Calculated properties

At the DFT (r2SCAN) level, Ni₅PdSe₈ (F4̄3m) shows a shear modulus of 29.9 GPa, a Young's modulus of 80.9 GPa, a Poisson ratio of 0.35, a density of 6.73 g/cm³, a hydrostatic bulk modulus of 92.2 GPa and a universal anisotropy index of 0.06.
According to DFT (r2SCAN), BaPt2Si (Pnma) has a mean Bader basin volume (Ba) of 25.3 Å³, a mean Bader basin volume (Pt) of 27.5 Å³ and a mean Bader basin volume (Si) of 10.1 Å³.
At the DFT (r2SCAN) level, La2ZrPt3Si4 (P-4m2) shows a theoretical band gap of 0.00 eV.
According to DFT (r2SCAN), Ni₅PtAl₂ (Pbam) has a formation energy of -0.50 eV/atom.
According to r2SCAN+rVV10, La₄Sb₂PSe (P2/m) has a states at the Fermi level per eV per atom of its element (La 5d) of 0.42, a states at the Fermi level per eV per atom of its element (La 4f) of 0.064, a states at the Fermi level per eV per atom of its element (Sb 5s) of 0.001, a states at the Fermi level per eV per atom of its element (Sb 5p) of 0.085, a states at the Fermi level per eV per atom of its element (P 3p) of 0.062 and a states at the Fermi level per eV per atom of its element (Se 4p) of 0.040.
According to DFT (r2SCAN), BaYAu (P4/nmm) has an interband ε2 (0.5 eV) of 32, an interband ε2 (0.75 eV) of 16, an interband ε2 (1 eV) of 12, an interband ε2 (1.25 eV) of 20, an interband ε2 (1.5 eV) of 25 and an interband ε2 (2 eV) of 9.8.
According to DFT (r2SCAN), a small hole polaron in FeSi₄As₄ (P1) (remark: no self-trapped carrier was found) has a trapping energy of 0.00 eV.
According to hybrid DFT (HSE06), a N dopant on an O site adjacent to a missing O atom (NO–VO) in rutile tin dioxide has a metastable transition level above valence band (+5/+4) of 0.04 eV, a metastable transition level below conduction band (+5/+4) of 2.80 eV, a metastable transition level above valence band (+4/+3) of 0.53 eV and a metastable transition level below conduction band (+4/+3) of 2.31 eV.
According to DFT (r2SCAN), iron monoaluminide (P4/mmm) has a field gradient Vzz (Fe) of -1.63 ×10²¹ V/m², a field gradient's asymmetry (Fe) of 0.00, a field gradient Vzz (Al) of 0.22 ×10²¹ V/m², a field gradient's asymmetry (Al) of 0.00, a quadrupole coupling size (Al) of 0.793 MHz and a highest NQR line (Al) of 0.238 MHz.
At the DFT (r2SCAN) level, Na₂CuTaSe₄ (Fddd) shows a magnetic moment of 0.00 μB/atom.
At the r2SCAN+rVV10 level, BaPdAgSb₂ (I4̄m2) shows a formation energy of -0.70 eV/atom.
At the r2SCAN+rVV10 level, Na₄PbGe₂Te₆ (C2) shows a distance to the next valence band of 0.30 eV.
According to DFT (r2SCAN), YPd₆Au₆ (Immm) has a resistivity times mean free path along worst axis of 17.1 ×10⁻¹⁶ Ω m².
According to DFT (r2SCAN), Ga₃SiCN₃ (Pm) has a highest phonon frequency of 894 cm-1, a highest longitudinal phonon frequency at gamma of 894 cm-1, a mean phonon frequency of 469 cm-1, a Debye temperature of the mean phonon frequency of 900 K, a widest phonon gap of 26 cm-1 and a zero point energy of 87.2 meV/atom.
According to r2SCAN+rVV10, Y6GeTe3S2 (C2/m) has a mean Bader charge (Y) of 1.69 e, a mean Bader charge (Ge) of -2.30 e, a mean Bader charge (Te) of -1.44 e and a mean Bader charge (S) of -1.74 e.
At the DFT (r2SCAN) level, CoRu3 (P63/mmc) shows a plasma frequency of 4.68 eV, a rms Fermi velocity of 3.32 ×10⁵ m/s, a resistivity times mean free path of 8.15 ×10⁻¹⁶ Ω m², a lowest plasma frequency of 4.47 eV, a highest plasma frequency of 5.07 eV and a resistivity times mean free path along best axis of 6.98 ×10⁻¹⁶ Ω m².
At the DFT (r2SCAN) level, amorphous Co₈₁B₁₀P₉ (remark: a learned potential made the glass) shows a density of 8.27 g/cm³.
According to hybrid DFT (HSE06), a disordered solid solution of YTiₓAl₁₋ₓO₃ (x = 0.25) (Pnma) has a theoretical band gap of 2.52 eV.
According to DFT (r2SCAN), lithium metaarsenate (C2/c) has a mean on site force constant (Li) of 58 N/m, a mean on site force constant (As) of 777 N/m and a mean on site force constant (O) of 285 N/m.
According to r2SCAN on a learned potential's paths, Cu diffusion via vacancies in krutaite (copper diselenide) (path: the easiest) has a migration barrier of 1.12 eV.
At the DFT (r2SCAN) level, Bi₂ZrO₄Cl₂ (I4/mmm) shows a volume of 16.5 Å³/atom.
According to DFT (PBEsol), a (100) thin film of Ta₃WMo₂ (thickness ≈ 9 Å, indices referred to the ordered cell, Ru substituted for the outermost Mo) has a mean distance to the nearest neighbour of 2.681 Å, a height between the outermost atoms of 6.933 Å and a distance from a replaced site to the nearest atom of the rest of the film of 2.595 Å.
According to DFT (r2SCAN), an Ag₂ZnSiTe₄(001) slab (I4̄) (remark: may be polar) has a surface energy of 0.42 J/m2.
At the r2SCAN shifted to the HSE06 gap level, Na₃P₁₁ (Pbcn) shows a theoretical onset above band gap of 0.16 eV, an onset of direct absorption at 10 per μm of 3.16 eV, a direct absorption at 589 nm of 0.00 per μm and an efficiency of an ideal solar cell 0.5 μm thick by direct absorption of 7.8 %.
According to r2SCAN + SOC, SrAl₂Ge₂ (P3̄m1) (remark: The undoped crystal's own electrons and holes change the coefficient by 10 μV/K or more up to 10²⁰ per cm³ at 300 K, up to 10²⁰ at 600 K and up to 10²⁰ at 900 K, and the second set's often at heavier doping and lower temperature too. Those values, of which some even have their sign reversed, hang on the overlap, and on giving electrons and holes the same relaxation time. r2SCAN can close a real gap. HSE06 gives these bands no gap) has a undoped Seebeck coefficient with scattering by density of states (300 K) of -20 μV/K, a undoped Seebeck coefficient with scattering by density of states (600 K) of -29 μV/K and a undoped Seebeck coefficient with scattering by density of states (900 K) of -41 μV/K.
At the hybrid DFT (HSE06) level, Ba2NiLi (R3m) shows a formation energy of 0.08 eV/atom.
At the DFT (r2SCAN) level, BaPt₃P₃ (Pm3̄n) shows a nearest neighbours (Pt–P) of 2.34 Å and a nearest neighbours (Ba–Pt) of 3.70 Å.
According to r2SCAN + SOC, K2AuAs (Cmcm) has a r2SCAN gap with the coupling of 1.13 eV.
At the DFT (r2SCAN) level, ScBiV₂O₈ (I4̄m2) shows a bulk modulus of 140 GPa.
At the DFT (r2SCAN) level, SrGaSi (P63/mmc) shows a volume of 23.9 Å³/atom.
At the DFT (r2SCAN) level, Cu2AlBSe4 (I-4) shows a percent change of axes for 1 percent of volume (a) of 0.36 and a percent change of axes for 1 percent of volume (c) of 0.29.
According to DFT (r2SCAN), Rh₄InGa₃ (I4/mmm) has a states at the Fermi level of 0.34 per eV per atom.